Calculated properties

LDA gives Ca2AlTaO6 [P4/mmm] a unit-cell volume of 112.1 Å³ and a number of atoms in the cell of 10.
r²SCAN predicts that CeCoCd [Cmcm] has a unit-cell volume of 238.2 Å³ and a number of formula units Z of 4.
r²SCAN predicts that FeCoRh4 [P4/mmm] has a unit-cell volume (Z = 1) of 78.90 Å³.
vdW-DF-cx predicts that BaHF [F-43m] has a unit-cell volume (Z = 4) of 238.1 Å³ and a volume per atom of 19.84 Å³.
optB88-vdW gives TaNbS5 [Amm2] a unit-cell volume (Z = 2) of 348.3 Å³.
PET-OMat-S (machine-learned potential) predicts that Ta2GaC MAX phase has a unit-cell volume (8 atoms) of 115.7 Å³.
r²SCAN predicts that ZnScO [P4/mmm] has a unit-cell volume (12 atoms) of 193.4 Å³.
LDA gives As2SSe2 [R-3m] a unit-cell volume (hexagonal axes, 15 atoms) of 311.3 Å³ and a volume per atom of 20.75 Å³.
r²SCAN gives TiWP2 [Imm2] a unit-cell volume of 117.7 Å³, a number of formula units Z of 2 and a volume per atom of 14.71 Å³.
PET-OMat-S (machine-learned potential) gives ordered ZnS0.5Se0.5 [I-42d] a unit-cell volume of 349.5 Å³ and a number of atoms in the cell of 16.
optB88-vdW predicts that LaNiSb [P63/mmc] has a unit-cell volume of 143.3 Å³ and a number of formula units Z of 2.
PBE gives TlAg5S4 [Cmc21] a unit-cell volume of 873.6 Å³ and a number of atoms in the cell of 40.
r²SCAN gives B2 TiRu [Pm-3m] a unit-cell volume (Z = 1) of 28.93 Å³.
HSE06 gives Mn2NiGe [P4/mmm] a unit-cell volume (Z = 1) of 58.50 Å³.
GFN1-xTB (tight binding) gives InN [F-43m] a unit-cell volume (8 atoms) of 139.3 Å³.
PBE predicts that Na2CoAlO4 [C2/m] has a unit-cell volume of 156.0 Å³ and a number of atoms in the cell of 16.